First-principles data

We ran r2SCAN+rVV10 on TaAs(001) grown on TiN(100), fit 2 and found that its shortest distance across is 2.15 Å.

When PtSb(10-11) grown on YCuO2(10-10) is calculated with r2SCAN+rVV10, the shortest distance across is 2.24 Å and the interface dipole is 0.86 eV.

We ran r2SCAN+rVV10 on TbHg(110) grown on AlNbO4(110) and found that its shortest distance across is 2.29 Å and its interface dipole is -0.0777 eV.

When P-62m Pd2Ge(11-21) on R3m RbIO3(11-20) is calculated with r2SCAN+rVV10, the shortest distance across is 2.04 Å and the interface dipole is 1.12 eV.

When Pm-3m FeRh(100) on Pm-3m Mg3NF3(100) is calculated with r2SCAN+rVV10, the shortest distance across is 2.18 Å and the interface dipole is 1.17 eV.

When Al(100) grown on NaAlF4(010) is calculated with r2SCAN+rVV10, the shortest distance across is 3.23 Å and the interface dipole is 0.256 eV.

We ran r2SCAN+rVV10 on P43212 SiO2(101) on C2/c ZrMo2O8(001) and found that its shortest distance across is 1.65 Å.

We ran r2SCAN+rVV10 on LuMg(110) grown on Gd2O3(110) and found that its shortest distance across is 2.07 Å and its interface dipole is 2.70 eV.

When NbAs(001) grown on FeP2(101) is calculated with r2SCAN+rVV10, the shortest distance across is 2.35 Å.

When Ta(111) grown on hexagonal MoTe2(0001) is calculated with r2SCAN+rVV10, the shortest distance across is 2.74 Å and the interface dipole is -0.28 eV.

We ran r2SCAN+rVV10 on W5Si3(110) grown on trigonal SiO2(10-11), fit 2 and found that its shortest distance across is 1.85 Å.

When Pa-3 FeS2(100) on P-4m2 AlGaAs2(001) [zincblende (100)] is calculated with r2SCAN+rVV10, the shortest distance across is 2.40 Å.

We ran r2SCAN+rVV10 on CrSb(0001) grown on CdCN2(01-12) and found that its shortest distance across is 1.97 Å and its interface dipole is -0.14 eV.

We ran r2SCAN+rVV10 on P-421m BaSe3(100) on F-43m SiC(100), fit 2 and found that its shortest distance across is 1.93 Å.

We ran r2SCAN+rVV10 on R-3m Y2C(0001) on P42/nmc HfO2(101) and found that its shortest distance across is 2.37 Å and its interface dipole is 1.64 eV.

We ran r2SCAN+rVV10 on InGaP2(001) [zincblende (100)] grown on Ba2NF(10-14) and found that its shortest distance across is 1.85 Å.

When NbSb2(20-1) grown on SrHCl(001) is calculated with r2SCAN+rVV10, the shortest distance across is 3.38 Å and the interface dipole is 0.02 eV.

When P6/mmm SrAg5(0001) on Fm-3m PbS(100) is calculated with r2SCAN+rVV10, the shortest distance across is 2.66 Å and the interface dipole is -0.0470 eV.

We ran r2SCAN+rVV10 on Cu(100) grown on SrO(100) and found that its shortest distance across is 2.25 Å and its interface dipole is 2.95 eV.

We ran r2SCAN+rVV10 on Fm-3m Au(111) on Pnna SnWO4(010) and found that its shortest distance across is 2.74 Å and its interface dipole is 1.22 eV.

When TaMoN(001) grown on CaO(100) is calculated with r2SCAN+rVV10, the shortest distance across is 2.30 Å and the interface dipole is 1.24 eV.

When Pd7Se2(001) grown on LiCoO2(10-14) is calculated with r2SCAN+rVV10, the shortest distance across is 2.07 Å and the interface dipole is 0.57 eV.

We ran r2SCAN+rVV10 on TaB2(10-11) grown on CsAu(110) and found that its shortest distance across is 2.48 Å and its interface dipole is 1.98 eV.

We ran r2SCAN+rVV10 on P63/mmc Ru(10-10) on P4mm PbTiO3(100) and found that its shortest distance across is 2.09 Å and its interface dipole is 0.74 eV.

When Nb2AlC(0001) grown on MnTe(0001) is calculated with r2SCAN+rVV10, the shortest distance across is 2.77 Å and the interface dipole is -0.652 eV.

When Zr2Ni(110) grown on Al4CO4(110) is calculated with r2SCAN+rVV10, the shortest distance across is 2.19 Å and the interface dipole is -0.472 eV.

We ran r2SCAN+rVV10 on YPd3(100) grown on CaHI(001) and found that its shortest distance across is 2.84 Å and its interface dipole is 0.92 eV.

We ran r2SCAN+rVV10 on ZnAl2O4(111) grown on ScAlN2(100) [wurtzite (11-20)] and found that its shortest distance across is 1.75 Å.

When TaB2(10-11) grown on SrBiO3(10-1) is calculated with r2SCAN+rVV10, the shortest distance across is 1.39 Å and the interface dipole is 0.99 eV.

We ran r2SCAN+rVV10 on WN(10-12) grown on bcc W(110), fit 3 and found that its shortest distance across is 2.51 Å.

When P-3m1 Ta2C(10-10) on P-3m1 La2O2S(01-11) is calculated with r2SCAN+rVV10, the shortest distance across is 2.02 Å and the interface dipole is 1.48 eV.

We ran r2SCAN+rVV10 on Fm-3m TiN(100) on I4/mcm KN3(001) and found that its shortest distance across is 2.44 Å and its interface dipole is 0.35 eV.